Calculated properties

With DFT-PBEsol, we obtain for Ti2CGe MAX phase in P63/mmc (+1% biaxial strain in the (0001) plane) a cell volume per atom of 13.2 Å³ per atom.
With r²SCAN+rVV10, we obtain for the (001) surface of TaW2Mo in C2/c (9.0 Å film) a work function Φ of 4.78 eV.
With DFT (r2SCAN), we obtain for rhombohedral AgBiSe2 in R-3m an ε_inf of 18.68, a frequency of the lowest-lying optic mode at the zone centre of 62 cm^-1 and a frequency of the highest phonon mode of 160 cm^-1.
Calculations on trigonal Li2ReRu2Rh3 in P3m1 with DFT (r2SCAN) (remark: the magnetic order is undecided) yield a maximum local magnetic moment of 0.39 μ_B, a μ_0M of 0.05 T, a Fermi-level spin polarization magnitude of 9 % and a magnetic energy difference ΔE = E_other − E_FM (lowest-energy other order) of 0.4 meV per magnetic atom.
With DFT (r2SCAN), we obtain for hexagonal LiBaSb in P6_3/mmc a calculated energy band gap of 1.10 eV.
In experiments on unstrained ZrO2 (tetragonal, P42/nmc), the band gap is 5.8 eV. With HSE06@PBE, we obtain for ZrO2 in P42/nmc (+3% uniaxial strain along [110], other dimensions held) a calculated energy band gap of 5.77 eV.
Calculations on tetragonal Ba3HfS5 in I4/mcm with r²SCAN+rVV10 yield a theoretical density of 4.82 g/cc, an E_hull (compound itself excluded from the hull) of 38 meV per atom and an E_coh per atom of 5.47 eV/atom.
Calculations on rhombohedral RhBO3 in R-3c with DFT (r2SCAN) yield a theoretical density of 5.96 g/cc, an E_hull (compound itself excluded from the hull) of -39 meV per atom and an E_coh per atom of 5.79 eV/atom.